DFT results

At the derived from the RPA on the volume (on r²SCAN's orbitals) level, Hf2MoSi2 (P4/mbm, tetragonal) shows a density by the RPA of 10.22 g/cm³.